First-principles data

* MgPaI6 [C2/m]: r2SCAN+rVV10 valence band effective density of states Nv at 300 K 2.5e+21 per cm³, VB1–VB2 splitting in the spin channel of the VBM 1.14 eV, separation of the valence-band edges of the two spin channels 1.17 eV